Formula; Symmetry; System; Theory; Remark; Result
BaCu2Te2; Pnma; (210) surface, ending in Cu over Cu and Ba, from the bulk band edges; r2SCAN+rVV10; -; surface ionisation energy 4.0 eV
hexagonal Ga2S3; -; (10-10) slab, outermost layer Ga, subsurface Ga3S6, from the bulk band edges; HSE06 hybrid DFT; -; surface ionisation energy 6.5 eV
orthorhombic CdAg2GeS4; Pna21; (210) slab, outermost layer Ag, subsurface AgS, from the bulk band edges; r2SCAN meta-GGA; -; surface ionisation energy 5.9 eV
ZrHf3S2Se6; -; neutral hafnium-site vacancy (VHf) (site 3 of 3) in a sheet, 36-atom cell; HSE06 hybrid DFT; doubtful; ionisation energy 6.5 eV